DFT results

When NNi$_2$Sn$_2$Sr$_2$ [No. 12] is calculated with r2SCAN meta-GGA, the field gradient Vzz (Sr) is 3.87 ×10²¹ V/m², the field gradient's asymmetry (Sr) is 0.15, the quadrupole coupling size (Sr) is 28.6 MHz, the highest NQR line (Sr) is 4.75 MHz, the field gradient Vzz (Ni) is 2.15 ×10²¹ V/m² and the field gradient's asymmetry (Ni) is 0.84.